{"compound": "Ga2Se3", "space_group": "R-3c", "method": "HSE06", "cell volume V (hexagonal axes) [Å³]": 642.6, "number of atoms in the cell": 30}
{"compound": "TaTl3S4", "space_group": "I-43m", "method": "revPBE", "unit cell volume [Å³]": 515.5, "number of atoms in the cell": 16}
{"compound": "TiV3", "space_group": "Cmmm", "method": "PBEsol", "volume of the conventional unit cell [Å³]": 110.8, "number of formula units Z": 2}
{"compound": "CaPb2SnTe4", "space_group": "P4/mmm", "method": "PBEsol", "volume of the conventional unit cell (Z = 1) [Å³]": 260.2}
{"compound": "Ag2BaO2", "space_group": "I41/amd", "method": "r²SCAN", "cell volume (Z = 4) [Å³]": 370.8}
{"compound": "CoMn5", "space_group": "P-62m", "method": "MACE-MPA-0 (machine-learned potential)", "unit-cell volume (Z = 1) [Å³]": 64.47}
{"compound": "CuPt-ordered AlGaAs2", "space_group": "R3m", "method": "PBEsol", "unit cell volume (hexagonal axes) [Å³]": 273.8, "number of atoms in the cell": 12}
{"compound": "Mo3Nb3CN5", "space_group": "P4mm", "method": "r²SCAN", "unit cell volume (12 atoms) [Å³]": 127.4}